{"compound": "Ba₂MnTeSe₂", "space_group": "Pnma", "method": "r2SCAN+rVV10", "mean phonon frequency (Ba) [cm-1]": 84, "mean phonon frequency (Mn) [cm-1]": 166, "mean phonon frequency (Te) [cm-1]": 96, "mean phonon frequency (Se) [cm-1]": 120}
{"compound": "NiTi3S6", "space_group": "R-3", "method": "DFT (r2SCAN)", "mean phonon frequency (Ni) [cm-1]": 133, "mean phonon frequency (Ti) [cm-1]": 198, "mean phonon frequency (S) [cm-1]": 268}
{"compound": "ordered Hf₀.₈₇₅Zr₀.₁₂₅O₂", "space_group": "P1", "method": "DFT (r2SCAN)", "mean phonon frequency (Hf) [cm-1]": 164, "mean phonon frequency (Zr) [cm-1]": 233, "mean phonon frequency (O) [cm-1]": 466}
{"compound": "CsFeF₃", "space_group": "C2/c", "method": "r2SCAN+U", "mean phonon frequency (Cs) [cm-1]": 77, "mean phonon frequency (Fe) [cm-1]": 207, "mean phonon frequency (F) [cm-1]": 239}
{"compound": "ordered Cd₀.₅Zn₀.₅O", "space_group": "Pna2₁", "method": "DFT (r2SCAN)", "mean phonon frequency (Cd) [cm-1]": 120, "mean phonon frequency (Zn) [cm-1]": 183, "mean phonon frequency (O) [cm-1]": 419}
{"compound": "ZrTeSeS", "space_group": "P2₁/m", "method": "r2SCAN+rVV10", "mean phonon frequency (Zr) [cm-1]": 166, "mean phonon frequency (Te) [cm-1]": 104, "mean phonon frequency (Se) [cm-1]": 146, "mean phonon frequency (S) [cm-1]": 249}
{"compound": "Sr₂Zr₇O₁₆", "space_group": "R-3", "method": "DFT (r2SCAN)", "mean phonon frequency (Sr) [cm-1]": 148, "mean phonon frequency (Zr) [cm-1]": 225, "mean phonon frequency (O) [cm-1]": 431}
{"compound": "PtVO₄", "space_group": "I4₁md", "method": "DFT (r2SCAN)", "mean phonon frequency (Pt) [cm-1]": 208, "mean phonon frequency (V) [cm-1]": 292, "mean phonon frequency (O) [cm-1]": 499}